{"formula": "tetragonal WO₃", "sg": "P4̄2₁m", "case": "Liᵢ", "xc": "HSE06", "remark": "The perfect crystal gains by a distortion that a defect or a carrier set off in another calculation, so it is probably unstable at 0 K, and these numbers are for the undistorted form", "charge-state transition level (+/0) referenced to the VBM [eV]": 2.47, "charge-state transition level (+/0) under the CBM [eV]": 0.01}
{"formula": "BaBi2O4", "sg": "C2/m", "case": "N on O's site, site 4i at 0.08 0 0.17", "xc": "r2SCAN+rVV10 with HSE06 band edges", "charge-state transition level (3+/2+) referenced to the VBM [eV]": 0.97, "charge-state transition level (3+/2+) under the CBM [eV]": 2.75}
{"formula": "B-Ta₂O₅", "sg": "C2/c", "case": "Fe_Ta", "xc": "HSE06", "remark": "further charges may be stable", "charge-state transition level (+/-) referenced to the VBM [eV]": 0.88, "charge-state transition level (-/2-) referenced to the VBM [eV]": 0.90, "charge-state transition level (-/2-) under the CBM [eV]": 3.80, "charge-state transition level (2-/3-) referenced to the VBM [eV]": 3.67, "charge-state transition level (2-/3-) under the CBM [eV]": 1.03}
{"formula": "tetragonal ordered Cd₀.₅Zn₀.₅Te", "sg": "P4̄m2", "case": "In_Cd", "xc": "HSE06", "charge-state transition level (+/0) referenced to the VBM [eV]": 1.80, "charge-state transition level (+/0) under the CBM [eV]": 0.01}
{"formula": "tetragonal ordered CdSn₀.₅Ge₀.₅P₂", "sg": "I4̄", "case": "Li_Cd, 2c (0, 0.5, 0.25)", "xc": "r2SCAN with HSE06 band edges", "charge-state transition level (0/-) referenced to the VBM [eV]": 0.03, "charge-state transition level (0/-) under the CBM [eV]": 1.37}
{"formula": "trigonal YSc₂N₃", "sg": "P3̄m1", "case": "Hᵢ", "xc": "HSE06", "charge-state transition level (+/0) referenced to the VBM [eV]": 0.91, "charge-state transition level (+/0) under the CBM [eV]": 0.00}
{"formula": "corundum-type Mg₄Ta₂O₉", "case": "Li_Mg, 4d site at (1/3, 2/3, 0.31)", "xc": "r2SCAN with HSE06 band edges", "charge-state transition level (0/-) referenced to the VBM [eV]": 1.44, "charge-state transition level (0/-) under the CBM [eV]": 4.51}
{"formula": "Cd2B2O5", "sg": "P-1", "case": "N on O's site, site 2i at 0.48 0.15 0.7", "xc": "HSE06", "charge-state transition level (+/0) referenced to the VBM [eV]": 0.07, "charge-state transition level (+/0) under the CBM [eV]": 4.29, "charge-state transition level (0/-) referenced to the VBM [eV]": 2.26, "charge-state transition level (0/-) under the CBM [eV]": 2.10}
{"formula": "alpha-Bi₂Ti₄O₁₁", "case": "Oᵢ", "xc": "r2SCAN with HSE06 band edges", "charge-state transition level (4+/3+) referenced to the VBM [eV]": 0.28, "charge-state transition level (4+/3+) under the CBM [eV]": 3.32}
{"formula": "Bi4(P2Se6)3", "sg": "P-1", "case": "Br on Se's site, site 2i at 0.17 0.78 0.3", "xc": "r2SCAN+rVV10 with HSE06 band edges", "charge-state transition level (+/-) referenced to the VBM [eV]": 1.44, "charge-state transition level (+/-) under the CBM [eV]": 0.60}
{"formula": "monoclinic Mg₆SeS₅", "sg": "C2/m", "case": "N_S, 4g (0, 0.33, 0)", "xc": "r2SCAN with HSE06 band edges", "charge-state transition level (0/-) referenced to the VBM [eV]": 0.50, "charge-state transition level (0/-) under the CBM [eV]": 3.03}
{"formula": "tetragonal CuAlSnSe₄", "sg": "I4̄", "case": "Ga_Sn", "xc": "HSE06", "charge-state transition level (0/-) referenced to the VBM [eV]": 0.07, "charge-state transition level (0/-) under the CBM [eV]": 1.52}